DFT results

r2SCAN gives the amorphous Mg0.6Y0.4O1.2/4H-SiC heterojunction (remark: a learned potential made the glass) a volumetric mass density of the gate dielectric of 3.967 g cm⁻³ and a gate dielectric optical permittivity ε_opt of 3.340.